Br<sub>3</sub>CuSn (C2/m) by r2SCAN+rVV10 shifted to the HSE06 gap -> refractive index at long wavelengths 2.22, electronic permittivity 4.91, refractive index at 589 nm 2.33, birefringence at long wavelengths 0.166, birefringence at 589 nm 0.206, onset of direct absorption at 1 per μm 3.09 eV
Nb14RhSn (Cmmm) by r2SCAN meta-GGA -> field gradient Vzz (Rh) 1.30 ×10²¹ V/m², field gradient's asymmetry (Rh) 0.21, field gradient Vzz (Sn) -3.82 ×10²¹ V/m², field gradient's asymmetry (Sn) 0.81
BaLa2TiO5 (Immm) by r2SCAN+U -> quadrupole coupling size (La) 76.5 MHz, highest NQR line (La) 16.3 MHz, field gradient Vzz (Ti) 9.57 ×10²¹ V/m², field gradient's asymmetry (Ti) 0.14, quadrupole coupling size (Ti) 57.2 MHz, highest NQR line (Ti) 12.2 MHz
CaCl<sub>4</sub>Zn (I4<sub>1</sub>/a) by HSE06 hybrid DFT -> calculated least direct gap 5.96 eV, calculated band gap with spin-orbit coupling 5.93 eV
ScB<sub>2</sub>(0001) (P6/mmm) with a Fe<sub>3</sub>Si(111) (Fm-3m) overlayer by r2SCAN+rVV10 -> work of separation 5.46 J/m², shortest distance across 1.87 Å, contact potential -1.89 eV
AlCuS<sub>4</sub>Zr (Imma) by r2SCAN with spin–orbit coupling (remark: The undoped crystal's own electrons and holes change the coefficient by 10 μV/K or more up to 10¹⁸ per cm³ at 300 K, up to 10¹⁹ at 600 K and up to 10²⁰ at 900 K, and the second set's often at heavier doping and lower temperature too. Those values, of which some even have their sign reversed, hang on the gap, and on giving electrons and holes the same relaxation time. r2SCAN usually makes a gap too narrow. HSE06 gives these bands a gap of 0.86 eV) -> undoped conductivity over relaxation time (c, 300 K) 0.018 ×10¹⁸ per Ω m s, undoped conductivity over relaxation time (c, 600 K) 0.38 ×10¹⁸ per Ω m s, undoped conductivity over relaxation time (c, 900 K) 1.3 ×10¹⁸ per Ω m s
AuKO<sub>8</sub>S<sub>2</sub> (C2/c), p-type carriers by HSE06 with spin–orbit coupling (remark: The holes are so heavy that they may hop rather than move in bands, which the calculation assumes) -> Seebeck coefficient at 900 K (doping 1e+18 per cm³) 784 μV/K, Seebeck coefficient at 900 K (doping 1e+19 per cm³) 586 μV/K, Seebeck coefficient at 900 K (doping 1e+20 per cm³) 386 μV/K, Seebeck coefficient at 900 K (doping 1e+21 per cm³) 182 μV/K
IrLiMg<sub>2</sub> (Fm-3m) by r2SCAN meta-GGA -> wavelength (dip in reflectance) 400 nm, reflectance (dip in reflectance) 54 %
AuPdPtTa (I-4m2) by r2SCAN meta-GGA -> volume 15.9 Å³/atom
SeTe<sub>3</sub> (P4/mmm) by r2SCAN+rVV10 -> reflectance (450 nm) 97 %, reflectance (550 nm) 97 %, reflectance (633 nm) 97 %, reflectance (650 nm) 97 %
Ba<sub>4</sub>Nb<sub>2</sub>O<sub>12</sub>Te (R3m), native oxygen interstitial, under the most favorable growth conditions for the defect by r2SCAN with HSE06 band edges (remark: further charges may be stable) -> formation energy with Fermi level at valence band top (charge -2) 7.56 eV
Au<sub>2</sub>COSc<sub>6</sub> (Fm-3m), 197Au Mössbauer spectroscopy by r2SCAN meta-GGA -> quadrupole splitting (Au) 0.00 mm/s